{"compound": "CaRh2Al9", "space_group": "P6/mmm", "method": "r2SCAN", "closest Rh–Al contact distance [Å]": 2.33, "closest Ca–Al contact distance [Å]": 3.51}
{"compound": "Pna2_1 magnesium silicon nitride (010) with a Cmcm zirconium disilicide (010) overlayer", "method": "r2SCAN+rVV10", "shortest nearest-neighbour distance across the interface [Å]": 2.11}